DFT results

Q: What does r2SCAN+rVV10 give for ThBeO<sub>3</sub> (P2<sub>1</sub>/m, No. 11)?
A: The volume of the unit cell (10 atoms) is 122.5 Å³.

Q: What does HSE06 give for LiMgInO3 (Imm2)?
A: The volume of the unit cell is 122.4 Å³, the number of formula units Z is 2 and the volume per atom is 10.20 Å³.

Task: estimate the r2SCAN result for SrBa<sub>4</sub>O<sub>5</sub> (I4/m, No. 87).
Answer: volume of the unit cell 409.2 Å³ and number of formula units Z 2

Q: What does r2SCAN give for Cu<sub>2</sub>AuAsSe<sub>4</sub> (P-42m, No. 111)?
A: The volume of the unit cell (8 atoms) is 167.4 Å³.

Task: estimate the r2SCANh result for HfCaO<sub>3</sub> (Imma, No. 74).
Answer: volume of the unit cell (Z = 4) 256.4 Å³ and volume per atom 12.82 Å³

Q: What does PET-OMAD-S (machine-learned potential) give for Ga<sub>6</sub>PAs<sub>4</sub>Sb (R3, No. 146)?
A: The volume of the unit cell (hexagonal axes, Z = 3) is 831.1 Å³.

Task: estimate the r2SCAN result for TaNiF<sub>6</sub> (Fm-3m, No. 225).
Answer: volume of the unit cell 514.2 Å³ and number of formula units Z 4

Q: What does r2SCAN give for Au<sub>4</sub>CuMg<sub>3</sub> (P4/mmm, No. 123)?
A: The volume of the unit cell is 133.4 Å³, the number of formula units Z is 1 and the volume per atom is 16.68 Å³.

Task: estimate the GAM result for AlNi<sub>2</sub>Zr<sub>2</sub>Sb (I-42d, No. 122).
Answer: volume of the unit cell 441.7 Å³, number of atoms in the cell 24 and volume per atom 18.40 Å³

Q: What does LDA give for GaN (R-3m, No. 166)?
A: The volume of the unit cell (hexagonal axes, 12 atoms) is 138.5 Å³.

Q: What does rVV10 give for ReS3Se3Sn2 (Cm, no. 8)?
A: The volume of the unit cell (18 atoms) is 415.9 Å³ and the volume per atom is 23.11 Å³.

Q: What does HSE06 give for AgKCsF<sub>5</sub> (Pmmm, No. 47) (remark: doubtful: it relaxed to a cell whose proportions differ from the given one's by over 8%)?
A: The volume of the unit cell (8 atoms) is 169.6 Å³ and the volume per atom is 21.20 Å³.

Q: What does r2SCAN give for HfZrCu (P4/nmm)?
A: The volume of the unit cell is 113.5 Å³, the number of atoms in the cell is 6 and the volume per atom is 18.91 Å³.

Q: What does r2SCAN give for MgAgAs-type SnAuSc?
A: The volume of the unit cell (12 atoms) is 270.7 Å³.

Q: What does MACE-MPA-0+D3(BJ) (machine-learned potential) give for AcF<sub>2</sub>I (P-3m1, No. 164)?
A: The volume of the unit cell is 186.7 Å³ and the number of formula units Z is 2.

Q: What does r2SCAN+D4 give for Bi<sub>4</sub>Te<sub>3</sub>Se<sub>3</sub> (R3m, No. 160)?
A: The volume of the unit cell (hexagonal axes) is 968.7 Å³ and the number of formula units Z is 3.

Task: estimate the MACE-MPA-0 (machine-learned potential) result for MgTeO (R3).
Answer: volume of the unit cell (hexagonal axes, 36 atoms) 642.1 Å³ and volume per atom 17.84 Å³

Task: estimate the r2SCAN result for YPdAl5 (P4/mmm).
Answer: volume of the unit cell (Z = 1) 127.5 Å³ and volume per atom 18.21 Å³

Q: What does r2SCAN+D3 give for TaTlS<sub>3</sub> (Pnma, No. 62)?
A: The volume of the unit cell (Z = 4) is 460.2 Å³.

Task: estimate the r2SCAN result for VCaSiO<sub>5</sub> (Cc, No. 9).
Answer: volume of the unit cell (Z = 4) 361.3 Å³ and volume per atom 11.29 Å³

Task: estimate the PBEsol result for AlGaRu<sub>4</sub>Sc<sub>2</sub> (P4/mmm, No. 123).
Answer: volume of the unit cell (8 atoms) 116.4 Å³

Task: estimate the SCAN result for cubic SnRuMn<sub>2</sub> (F-43m, No. 216).
Answer: volume of the unit cell 247.5 Å³ and number of formula units Z 4

Task: estimate the r2SCAN+rVV10 result for B<sub>4</sub>O<sub>3</sub>N<sub>2</sub> (C2/c, No. 15).
Answer: volume of the unit cell (Z = 4) 329.0 Å³

Task: estimate the PBE result for In<sub>2</sub>NSb (P3m1, No. 156).
Answer: volume of the unit cell (4 atoms) 99.26 Å³